Simulation summary

MoReS₄ [Pm, no. 6], 2D sheet, 1 layer
functional: rVV10
surface electron affinity: 4.54 eV

MgCl₂·H₂O(001) slab [Pnma, no. 62], H termination above O, from the bulk band edges
functional: HSE06
surface electron affinity: 0.52 eV